Simulation summary

Compound  Theory  Remark  Result  lab value
ZnSe (001) with a Hf₂Pd overlayer  r2SCAN with HSE06 band edges  this method failed its lab check  electron Schottky barrier 1.17 eV; hole Schottky barrier 1.12 eV  -
As (0001) [R3̄m]/Ta₂O₅ (110) [C2/c] interface  r2SCAN+rVV10 with HSE06 band edges  this method failed a lab check: a barrier's change between two metals on one substrate  electron Schottky barrier 2.29 eV; hole Schottky barrier 2.40 eV  -
Hf₂Sc₂O₇/4H-SiC  r2SCAN with hybrid band edges  a learned potential made the glass; this method failed a lab check: barrier for electrons  electron injection barrier 0.859 eV  -
Pd₂B (010) [Pnnm]/CuInS₂ (110) [I4̄2d] interface  r2SCAN+rVV10 with HSE06 band edges  this method failed a lab check: a barrier's change between two metals on one substrate  electron Schottky barrier 0.50 eV; hole Schottky barrier 0.69 eV  -
BP (110) with a Pd₂Ge overlayer  r2SCAN with HSE06 band edges  this method failed a lab check: a barrier's change between two contacts on one III–V crystal; this method failed a lab check: a barrier's change between two nitrides or other such compounds on Si or Ge  electron Schottky barrier 1.36 eV; hole Schottky barrier 0.59 eV  -
Ga₂AsP (001) with a Tm overlayer  r2SCAN with HSE06 band edges  this method failed a lab check: a barrier's change between two contacts on one III–V crystal; this method failed a lab check: a barrier's change between two nitrides or other such compounds on Si or Ge; 4f levels left out  electron Schottky barrier 0.479 eV; hole Schottky barrier 1.33 eV  -
Pd (001) bonded to La-ended La₂SiO₅ (010)  r2SCAN+rVV10 with HSE06 band edges  -  electron Schottky barrier 3.17 eV  -
monolayer ZrSe2 on MoSi2(110)  r2SCAN+rVV10 with HSE06 band edges  this method failed a lab check: a barrier's change between two contacts, against spectra  electron Schottky barrier 0.304 eV; hole Schottky barrier 0.739 eV  -
AlGaSb₂ (001) with a Hf overlayer  r2SCAN with HSE06 band edges  this method failed a lab check: a barrier's change between two contacts on one III–V crystal; this method failed a lab check: a barrier's change between two nitrides or other such compounds on Si or Ge  electron Schottky barrier 0.501 eV  -
MoO₂ (100) [P4₂/mnm]/Sc₂Si₂O₇ (110) [C2/m] interface  r2SCAN+rVV10 with HSE06 band edges  this method failed a lab check: a barrier's change between two metals on one substrate  electron Schottky barrier 2.82 eV; hole Schottky barrier 3.57 eV  -
W (110) bonded to β-gallia-type Al₂O₃ (100)  r2SCAN+rVV10 with HSE06 band edges  -  electron Schottky barrier 2.36 eV  W on Al2O3: Schottky barrier for electrons 3.9 eV (film, STM hot-electron injection)
Fm-3m Ag(100) on I-42m Cu2CdGeTe4(001)  r2SCAN+rVV10 with HSE06 band edges  this method failed a lab check: a barrier's change between two metals on one substrate  electron Schottky barrier 0.131 eV; hole Schottky barrier 0.394 eV  -
Sn (100) [I4₁/amd]/TbNiSb (110) [F4̄3m] interface  r2SCAN+rVV10 with HSE06 band edges  this method failed a lab check: a barrier's change between two metals on one substrate; 4f levels left out  electron Schottky barrier 0.32 eV; hole Schottky barrier 0.13 eV  -
Al (111) [Fm3̄m]/HfO₂ (101) [P4₂/nmc] interface, coincidence cell 2  r2SCAN+rVV10 with HSE06 band edges  this method failed a lab check: a barrier's change between two metals on one substrate  electron Schottky barrier 1.14 eV; hole Schottky barrier 5.16 eV  Al on HfO2: Schottky barrier for electrons 2.3 eV (film, zero-field, Al/HfO2/SiO2/Si stack, internal photoemission)
Pm-3m FeNi3(100) on I4/mcm Ba3SiO5(001)  r2SCAN+rVV10 with HSE06 band edges  this method failed a lab check: a barrier's change between two metals on one substrate  electron Schottky barrier 2.95 eV; hole Schottky barrier 1.99 eV  -
P63/mmc AuSn(10-11) on F-43m GaAs(110)  r2SCAN+rVV10 with HSE06 band edges  this method failed a lab check: a barrier's change between two metals on one substrate  electron Schottky barrier 0.84 eV; hole Schottky barrier 0.46 eV  -
Fm-3m Au(111) on P21/c La2SiO5(10-1), fit 3  r2SCAN+rVV10 with HSE06 band edges  this method failed a lab check: a barrier's change between two metals on one substrate  electron Schottky barrier 3.52 eV; hole Schottky barrier 2.72 eV  -
ML ZrS₃ on a Ti (101̄1) electrode  r2SCAN+rVV10 with HSE06 band edges  the sheet didn't stay whole; this method failed a lab check: a barrier's change between two contacts, against spectra  electron Schottky barrier 0.008 eV; hole Schottky barrier 2.015 eV  -
Pt (100) [Fm3̄m]/RbH (100) [Fm3̄m] interface  r2SCAN+rVV10 with HSE06 band edges  this method failed a lab check: a barrier's change between two metals on one substrate  electron Schottky barrier 0.357 eV; hole Schottky barrier 3.54 eV  -
PdAs₂ (100) [Pa3̄]/GeTe (100) [Fm3̄m] interface  r2SCAN+rVV10 with HSE06 band edges  this method failed a lab check: a barrier's change between two metals on one substrate  electron Schottky barrier 0.50 eV; hole Schottky barrier -0.22 eV  -
Cu₃Au (111) bonded to diamond-type C (111)  r2SCAN+rVV10 with HSE06 band edges  -  electron Schottky barrier 3.73 eV  -
ML α-In₂Se₃ (tetrahedral In down) on a Cu (100) electrode  r2SCAN+rVV10 with HSE06 band edges  this method failed a lab check: a barrier's change between two contacts, against spectra  electron Schottky barrier 0.252 eV; hole Schottky barrier 1.29 eV  -
I4/mmm MoSi2(101) on C2/m SrBi2O4(100)  r2SCAN+rVV10 with HSE06 band edges  this method failed a lab check: a barrier's change between two metals on one substrate  electron Schottky barrier 0.95 eV; hole Schottky barrier 2.58 eV  -
diamond (100) with an ErSb overlayer  r2SCAN with HSE06 band edges  this method failed its lab check; 4f levels left out  electron Schottky barrier 4.38 eV; hole Schottky barrier 0.91 eV  -
ML WSi₂N₄ on a TaS₂ electrode  r2SCAN+rVV10 with HSE06 band edges  this method failed a lab check: a barrier's change between two contacts, against spectra  electron Schottky barrier 2.37 eV; hole Schottky barrier 0.324 eV  -
P42/mnm TaO2(100) on C2/c Ba2ZnO3(010)  r2SCAN+rVV10 with HSE06 band edges  this method failed a lab check: a barrier's change between two metals on one substrate  electron Schottky barrier 3.65 eV; hole Schottky barrier 0.819 eV  -
P63/mcm Ti5Si3(10-10) on Fd-3m Gd2Ti2O7(110)  r2SCAN+rVV10 with HSE06 band edges  this method failed a lab check: a barrier's change between two metals on one substrate; 4f levels left out  electron Schottky barrier 0.374 eV; hole Schottky barrier 4.12 eV  -
6H-SiC (0001̄) with a Zn overlayer  r2SCAN with HSE06 band edges  this method failed its lab check  electron Schottky barrier 2.52 eV; hole Schottky barrier 0.39 eV  -
Ir (111) bonded to LaGaO₃ (120)  r2SCAN+rVV10 with HSE06 band edges  -  electron Schottky barrier 2.88 eV  -
ScSe (100) [Fm3̄m]/CdCN₂ (011̄2) [R3̄m] interface  r2SCAN+rVV10 with HSE06 band edges  this method failed a lab check: a barrier's change between two metals on one substrate  electron Schottky barrier 1.06 eV; hole Schottky barrier 2.54 eV  -
Fd-3m LaNi2(110) on F-43m ZnS(110)  r2SCAN+rVV10 with HSE06 band edges  this method failed a lab check: a barrier's change between two metals on one substrate  electron Schottky barrier 1.29 eV; hole Schottky barrier 2.12 eV  -
PdCu₃ (111) [Pm3̄m]/AcBr₃ (101̄0) [P6₃/m] interface  r2SCAN+rVV10 with HSE06 band edges  this method failed a lab check: a barrier's change between two metals on one substrate  electron Schottky barrier 1.66 eV; hole Schottky barrier 3.26 eV  -